When pyrochlore Lu2V2O7 (element: Lu) is calculated with harmonic phonons (r²SCAN+U, with PBEsol+U's Born charges), the one-dimensional root-mean-square displacement of lutetium at 0 K from r2SCAN+U is 0.0365 Å and the one-dimensional root-mean-square displacement of lutetium at 298 K from r2SCAN+U is 0.099 Å.